Computed values

Ba2CoO4 (space group P21/c) by r2SCAN+U => magnetic moment per formula unit 0.00 μB
intermetallic GdAgSn (space group P6_3mc, hexagonal) by r2SCAN => magnetic moment per formula unit 0.00 μB
cerium hafnium nitride CeHf2N4 (space group Cmcm, orthorhombic) by r2SCAN+rVV10 => magnetic moment per formula unit 0.00 μB
lithium barium chromium oxide Li2BaCrO4 (space group I-42m, tetragonal) by HSE06 (remark: another spin order may be lower) => magnetic moment per formula unit 2.0 μB
yttrium manganese iron silicide Y2MnFe2Si5 (space group P4/mnc, tetragonal) by PBEsol => magnetic moment per formula unit 1.09 μB
zinc iron tin oxide ZnFeSnO4 (space group P4_122, tetragonal) by r2SCAN+U => magnetic moment per formula unit 0.00 μB
yttrium carbide Y4C5 (space group Pbam, orthorhombic) by r2SCAN+rVV10 => magnetic moment per formula unit 0.00 μB
intermetallic MgPtBi (space group F-43m, cubic) by r2SCAN+rVV10 => magnetic moment per formula unit 0.00 μB